Calculated properties

DFT (r2SCAN) predicts that tetragonal CsNa2TcO4 (space group I-42m) has a mean spins with what they induce (Tc) of 2 μB. DFT (r2SCAN) gives tetragonal Y3Ru2Pd (space group P4/mmm) a quadrupole coupling size (Pd) of 92.3 MHz and a highest NQR line (Pd) of 27.7 MHz. DFT (r2SCAN) gives tetragonal VWNi2 (space group I-4m2) an energy of formation of 0.05 eV per atom. r²SCAN+rVV10 gives monoclinic Ba6SbAs2P (space group P21/c) a hole mass (along b) of 2.0 m_e, a hole mass (along a) of 2.2 m_e and a hole mass (normal to the ab plane) of 7.7 m_e.